Q: What does r2SCAN give for CaCrO4·H2O (Pbca)?
A: The volume of the conventional unit cell is 815.8 Å³ and the number of formula units Z is 8.

Q: What does PBEsol give for BaCaAg2TeSF2 (Imm2, No. 44)?
A: The volume of the conventional unit cell (Z = 4) is 649.6 Å³.

Q: What does PBE+U give for GdPt3Si (P4/nmm, No. 129)?
A: The volume of the conventional unit cell (Z = 2) is 188.8 Å³.

Task: estimate the PET-OMAD-S (machine-learned potential) result for HfZrTi2As2 (I4mm, No. 107).
Answer: volume of the conventional unit cell 204.4 Å³ and number of formula units Z 2

Task: estimate the PBEsol result for Pt4Ni (I4/m).
Answer: volume of the conventional unit cell (Z = 2) 141.9 Å³

Task: estimate the rVV10 result for TiSi2O6 (C222).
Answer: volume of the conventional unit cell (Z = 2) 287.9 Å³

Q: What does r2SCAN+rVV10 give for C38H34N6 (P-1, No. 2)?
A: The volume of the conventional unit cell (Z = 1) is 715.3 Å³.

Q: What does r2SCAN give for YLaAl2O6 (P2_1/c, No. 14)?
A: The volume of the conventional unit cell is 264.8 Å³ and the number of formula units Z is 2.